Sr₅Pa₃O₁₂ (space group P6̄2m)
functional: r2SCAN
site moments (Pa): 0.24 μB

Zr₃AlN (space group Cmcm), -0.8% (010) biaxial strain
functional: SevenNet-0 (machine-learned potential)
energy relative to the unstrained cell: 1.051 meV/atom
mean in-plane stress, positive in tension: -1.215 GPa

BaGaSnH (space group P3m1), missing Ba atom
functional: r2SCAN with HSE06 band edges
transition level above valence band (0/-2): 0.13 eV
transition level below conduction band (0/-2): 0.69 eV

AgInSnS4 (space group Imma), at 600 K
functional: r2SCAN
frequency below which heat is carried (50%): 29 cm-1
frequency below which heat is carried (90%): 127 cm-1